Calculated properties

r²SCAN run on orthorhombic Ru5Nb2ZrB2 in Cmmm finished: imaginary part of the interband dielectric function at 0.5 eV = 15, imaginary part of the interband dielectric function at 0.75 eV = 8.8, imaginary part of the interband dielectric function at 1 eV = 14, imaginary part of the interband dielectric function at 1.25 eV = 20, imaginary part of the interband dielectric function at 1.5 eV = 25, imaginary part of the interband dielectric function at 2 eV = 34
r2SCAN + SOC run on tetragonal PrOBr in P4/nmm, mobile holes (h⁺) finished: maximum PF/τ at 300 K = 15 ×10¹⁰ W/(m K² s), maximum PF/τ at 600 K = 32 ×10¹⁰ W/(m K² s), maximum PF/τ at 900 K = 46 ×10¹⁰ W/(m K² s)
r2SCAN + SOC run on rhombohedral Ga4HgSb4Te in R3m (remark: The undoped crystal's own electrons and holes change the coefficient by 10 μV/K or more up to 10¹⁸ per cm³ at 300 K, up to 10¹⁹ at 600 K and up to 10¹⁹ at 900 K, and the second set's often at heavier doping and lower temperature too. Those values, of which some even have their sign reversed, hang on the gap, and on giving electrons and holes the same relaxation time. r2SCAN can close a real gap. HSE06 gives these bands a gap of 0.34 eV) finished: intrinsic Seebeck coefficient along the a axis at 600 K = -103 μV/K, intrinsic Seebeck coefficient along the a axis at 900 K = -151 μV/K, Seebeck tensor component Scc at 900 K without doping = -207 μV/K
r²SCAN run on tetragonal Fe5W in P4/mmm finished: Vzz at the W nucleus = 8.05 ×10²¹ V/m², EFG asymmetry parameter η at the W site = 0.00
r²SCAN run on orthorhombic Al5Ni2Sr in Immm finished: mean atomic volume = 17.4 A^3/atom
r2SCANh run on monoclinic In2CaO4 in P21/c finished: high-frequency dielectric constant ε∞ = 3.92, frequency of the lowest-lying optic mode at the zone centre = 57 1/cm, ω_max(Γ) with LO–TO splitting = 710 1/cm
r²SCAN run on orthorhombic Au4La3Si4 in Immm finished: density of states at the Fermi level with spin-orbit coupling = 0.36 per eV per atom
PBEsol run on orthorhombic Ga2InBaGe in Imm2 finished: enthalpy of formation = -0.40 eV per atom
r2SCAN+U run on strontium hexaferrite (Fe12SrO19) finished: crystal density = 5.07 g/cm³, decomposition energy ΔEd (compound minus competing phases) = 1 meV atom⁻¹; vs measured: density 5.09 g/cm³ (M-type hexaferrite, powder, X-ray density)
HSE06 run on monoclinic HfO2 in P21/c, Ta on Hf's site next to Y on Hf's site (remark: the host may rearrange around Y_Hf(+1)) finished: binding energy Eb (Fermi level at the host's own trapped hole's level, energy cost of separating the pair) = -0.02 eV
r2SCAN with HSE06 band edges run on TiSe on a 3C-SiC (001) substrate (remark: this method failed its lab check) finished: n-type barrier height = 0.14 eV, p-type barrier height = 2.09 eV
r²SCAN run on LaAgTa2O7 in I-4m2 finished: C11 = 291 GPa, C12 = 33.9 GPa, C13 = 76.1 GPa, C33 = 122 GPa, C44 = 7.9 GPa, C66 = 65.8 GPa